InMo₂O₇F [P2/c] | r²SCAN | pressure coefficient of the band gap dE_g/dP: -3.1 meV/GPa | computed hydrostatic deformation potential of the gap (dE_g/dlnV): 0.32 eV | modulus of hydrostatic compression: 102 GPa
1T-VSe₂ | r2SCAN+rVV10 | position of the reflectivity dip: 440 nm | reflectivity at the dip: 31 %
Mn₇Co₅Po₂ [Amm2] | r²SCAN | density: 7.63 g/cc | cohesive energy of the solid: 3.74 eV atom⁻¹ | electronic DOS g(EF): 0.389 per eV per atom
Ba3Ga2Sn2 [Immm] | r²SCAN | Ba 5d contribution to N(EF) in states per eV per Ba atom: 0.44 | Ga 4s contribution to N(EF) in states per eV per Ga atom: 0.037 | Ga 4p contribution to N(EF) in states per eV per Ga atom: 0.21 | Sn 5s contribution to N(EF) in states per eV per Sn atom: 0.005 | Sn 5p contribution to N(EF) in states per eV per Sn atom: 0.14
La₂MgZnTe₅ [Cmc2₁], tellurium vacancy (VTe), 4a position (0, 0.29, 0.02), optimal growth conditions for forming this defect | r2SCAN+rVV10 with HSE06 band edges (remark: further charges may be stable) | midgap formation energy: 1.51 eV
(112̄0) TaNb₂C₂ surface [R3̄m], t_film = 9.4 Å | r²SCAN | density of electronic states g(E) within roughly 0.2 eV on either side of the Fermi level: 0.594 states/eV per atom
MgHgO₂ [R3̄m] | r2SCAN shifted to the HSE06 gap | n(0): 2.21 | high-frequency dielectric constant: 4.86 | real part of the complex refractive index at 589 nm: 2.30 | optical anisotropy Δn in the long-wavelength limit: 0.374 | Δn at 589 nm: 0.419 | Abbe's number: 17
La3Ni2Sn3 [Cmcm] | r²SCAN | C11: 122 GPa | C12: 60.1 GPa | C13: 48.8 GPa | C22: 96.8 GPa | C23: 37.6 GPa | C33: 124 GPa
Na₂LaTcN₄ [Pmn2₁] | r²SCAN | energy separation ΔE to the next valence band: 0.00 eV
Sc₇P₃ [P6₃mc] | r²SCAN | DOS(EF): 0.56 per eV per atom
FrBe₄As₃ [P4/mmm] | r2SCAN shifted to the HSE06 gap | computed absorption onset energy minus bandgap: 0.20 eV | lowest photon energy with direct absorption coefficient α_dir ≥ 10 μm⁻¹: 3.47 eV | direct absorption coefficient at 589 nm: 2.1 per μm | theoretical maximum power conversion efficiency of a 0.5 μm thick solar cell from direct absorption: 24.5 %
kieserite-type MgSeO₄·H₂O | HSE | computed VBM–CBM gap: 5.9 eV
PbHfS₃ [Pnma] | GGA-PBEsol | relative energy E_rel (reference: Pm3̄m structure): -214.8 meV atom⁻¹
Co0.25Sc0.75Pt3 [Pm-3m], random alloy | r²SCAN | mean absolute spin magnetic moment within Co atomic spheres: 2.42 μB | mean absolute spin magnetic moment within Pt atomic spheres: 0.10 μB
L21 Co₂MnAl | r²SCAN | average Bader volume of Co: 14.8 Å3 | average Bader volume of Mn: 10.5 Å3 | average Bader volume of Al: 5.3 Å3
Mn₃Ir [P4/mmm] | r²SCAN | ε2^inter(3 eV): 17 | ε2^inter(5 eV): 9.5
GaAl₃N₄ [Pmn2₁], calculated at 600 K | r²SCAN | phononic part of the thermal conductivity for heat flow along the crystallographic a axis: 49 W/(m K) | lattice thermal conductivity κl in the b direction: 44 W/(m K) | c-axis lattice thermal conductivity: 49 W/(m K)
ZrRuSi [P4/nmm] | GAM (remark: doubtful: it relaxed to a cell whose proportions differ from the given one's by over 8%) | density of electronic states g(E) within roughly 0.2 eV on either side of the Fermi level: 0.948 states/eV per atom | relative energy E_rel (reference: Pnma structure): 161.7 meV atom⁻¹
CaZnIn [P31m] | HSE | density of electronic states g(E) within roughly 0.4 eV on either side of the Fermi level: 0.482 states/eV per atom
Pd₈AgBi₂ [Immm] | r²SCAN | average Bader volume of Pd: 17.0 Å3 | average Bader volume of Ag: 15.4 Å3 | average Bader volume of Bi: 20.1 Å3
Ca₂RhAlO₆ [C2/m] | r²SCAN | average distance from the Rh site to its 6 nearest neighbors: 1.952 Å
YFe2C2 [Fddd] | r²SCAN | V/N: 11 Å3/atom
Ca₂ZnSi₂O₇ [P4̄2₁m] | r2SCAN+rVV10 | CB to CB+1 separation ΔE at the CBM k-point: 1.71 eV | closest approach in energy of the top valence band to the next lower band around the VBM: 0.00 eV | lowest hole effective mass in any crystal direction: 2.18 mₑ | highest hole effective mass in any crystal direction: 6.52 mₑ | magnitude of the exchange splitting of the valence band edge: 0.00 eV | VB1–VB2 splitting at the VBM: 0.20 eV
CsSnSbSe₃ [P2₁/m] | r2SCAN+rVV10 | computed VBM–CBM gap: 0.9 eV
ScPd₂Ag [P4/mmm] | HSE | lowest q = 0 optical phonon frequency ν_opt (minus sign if imaginary): 124.9 cm^-1
Bi₂WO₆ [P4₂/mnm], p-type conduction | r2SCAN + SOC | peak thermoelectric power factor per relaxation time at 300 K for a thermopower magnitude of 100 μV/K or more: 7.6 ×10¹⁰ W/(m K² s)
CaAs₂O₆ [P3̄1m], calculated at 300 K | r²SCAN | phononic part of the thermal conductivity for heat flow along the crystallographic a axis: 22 W/(m K) | lattice thermal conductivity κl in the b direction: 22 W/(m K) | c-axis lattice thermal conductivity: 7.8 W/(m K)
MnNiPt₃ [Cmcm] | r²SCAN | average Bader volume of Mn: 9.5 Å3 | average Bader volume of Ni: 10.4 Å3 | average Bader volume of Pt: 16.9 Å3
NiRh4Ir4 [I4/mmm] | r²SCAN | C11: 571 GPa | C12: 154 GPa | C13: 218 GPa | C33: 478 GPa | C44: 214 GPa | C66: 131 GPa
SrBeGe [P6₃/mmc] | GGA-PBEsol | pressure coefficient of the highest zone-center phonon frequency: 10.43 cm⁻¹ per GPa | mode Grüneisen parameter γi for the highest zone-centre optical mode: 1.50 | pressure slope dν/dP of the highest-wavenumber Raman band: 10.43 cm⁻¹ per GPa | lowest Grüneisen coefficient of Brillouin-zone-centre vibrations with frequencies exceeding 50 cm⁻¹: 0.59 | B (hydrostatic compression): 57 GPa | maximum phonon frequency ω_max at the Gamma point (no NAC): 396 cm^-1
La₂RhPd₃Ga₄ [P4̄m2] | r²SCAN | bulk resistivity times mean free path along the axis where the product is largest: 33.3 ×10⁻¹⁶ Ω m²
1L WSe₂/Ti (0001) | r2SCAN+rVV10 | work per unit area to rigidly separate the interface: 1.49 J/m² | interlayer distance: 2.39 Å | WF of the contact: 4.66 eV | sheet-induced vacuum level shift: -0.455 eV